Computed values

[RPBE] Ba₉Nb₁₀O₃₀ (P-1), (001) facet: adsorption energy of atomic carbon at the GGA-RPBE level = 4.20 eV